Computed values

Al2TaTi3 (10-10) surface (No. 164), top layer TiAl, then TiTa by r2SCAN => E_surf 2.4 J/m^2
Heusler MnRu2Si (No. 225) by r2SCAN + spin-orbit coupling => Ru orbital moment for magnetization along [1 −1 0] -0.005 μ_B, Mn orbital moment for magnetization along [1 −1 0] 0.027 μ_B